Compound  Symmetry  Case  Functional  Result
film of NiSi (001) on Ti<sub>2</sub>AlN (10-10)  -  -  r2SCAN+rVV10  interface separation energy 2.48 J/m²; d<sub>min</sub> (film–substrate) 1.90 Å; work function of NiSi minus that of Ti<sub>2</sub>AlN 0.64 eV
ordered CdTe<sub>0.5</sub>Se<sub>0.25</sub>S<sub>0.25</sub>  I-42m  Cd-site In (In<sub>Cd</sub>)  r2SCAN+rVV10 with HSE06 band edges  trap level E<sub>t</sub> − E<sub>v</sub> (+/0) 1.36 eV; trap depth E<sub>c</sub> − E<sub>t</sub> (+/0) 0.01 eV
NaAgPdSe<sub>2</sub>  Cmc2<sub>1</sub>  -  r2SCAN+rVV10  shear modulus G 16 GPa; E-modulus 43 GPa
Pt<sub>8</sub>Sn  I4/mmm  -  SevenNet-l3i5 (machine-learned potential)  elastic stiffness coefficient c<sub>44</sub> 59.26 GPa; Poisson's ratio (Hill) 0.407; speed of sound (longitudinal, polycrystalline) 3.826 km s⁻¹; shear sound speed (polycrystalline) 1.513 km s⁻¹; Debye temperature (elastic) 201.5 K